r2SCAN+rVV10 run on monoclinic InSiSe3 in C2/m, #12 finished: conduction-band mass along the layers = 0.25 m0, m*_DOS (electrons) = 0.72 m0, effective DOS N_c (T = 300 K) = 1.5e+19 cm^-3, gap to the next-higher conduction band = 0.32 eV, hole effective mass = 0.90 m0, in-plane hole mass = 0.64 m0